First-principles data

## ZnHf(SO4)3 (space group R3c)
r2SCAN results
VB1–VB2 splitting: 0.00 eV

## tetragonal PbTl2I2Cl2 (space group I4/mmm)
r2SCAN+rVV10 results
VB1–VB2 splitting: 1.01 eV

## Ac(OH)2Br (space group P21/m)
r2SCAN results
VB1–VB2 splitting: 0.00 eV

## tetragonal SrAs4 (space group P41212)
r2SCAN+rVV10 results
VB1–VB2 splitting: 0.00 eV

## YAgSnS3 (space group P21/m)
r2SCAN results
VB1–VB2 splitting: 0.13 eV

## triclinic C5H9NO3S (space group P-1)
r2SCAN+rVV10 results
VB1–VB2 splitting: 0.22 eV

## monoclinic ScLaGe2O7 (space group C2)
r2SCAN results
VB1–VB2 splitting: 0.17 eV

## orthorhombic Y2SiO4Se (space group Pbcm)
r2SCAN results
VB1–VB2 splitting: 0.00 eV

## monoclinic C6H10O5 (space group P21)
r2SCAN+rVV10 results
VB1–VB2 splitting: 0.00 eV

## K8H3Br4Cl (space group R-3m)
r2SCAN+rVV10 results
VB1–VB2 splitting: 0.00 eV

## monoclinic ScMgKS3 (space group P21/m)
r2SCAN+rVV10 results
VB1–VB2 splitting: 0.19 eV

## rhombohedral Ta6PbCs2Cl18 (space group R-3)
r2SCAN results
VB1–VB2 splitting: 1.07 eV

## rhombohedral Tl2CsAsCl6 (space group R-3)
r2SCAN+rVV10 results
VB1–VB2 splitting: 0.47 eV

## monoclinic ScCaF5 (space group C2/c)
r2SCAN results
VB1–VB2 splitting: 0.00 eV

## rhombohedral FrBiS2O8 (space group R-3)
r2SCAN results
VB1–VB2 splitting: 0.34 eV

## trigonal Cr2PrRbO8 (space group P-3m1)
r2SCAN results
VB1–VB2 splitting: 0.01 eV

## orthorhombic CuKRb2O2 (space group Pnnm)
r2SCAN results
VB1–VB2 splitting: 0.00 eV

## orthorhombic astatine monoiodide (AtI) (space group Cmcm)
r2SCAN+rVV10 results
VB1–VB2 splitting: 0.00 eV

## orthorhombic CuHoS2 (space group Pnma)
r2SCAN results
VB1–VB2 splitting: 0.01 eV

## CsBaNbS4 (space group P21/m)
r2SCAN+rVV10 results
VB1–VB2 splitting: 0.03 eV

## BaB4O7 (space group Pnma)
r2SCAN results
VB1–VB2 splitting: 0.00 eV

## CaLaAuTe3 (space group Cmcm)
r2SCAN+rVV10 results
VB1–VB2 splitting: 0.00 eV

## K2MgCdSb2 (space group P-4m2)
r2SCAN+rVV10 results
VB1–VB2 splitting: 0.00 eV

## cubic Sc5LiS8 (space group F-43m)
r2SCAN results
VB1–VB2 splitting: 0.00 eV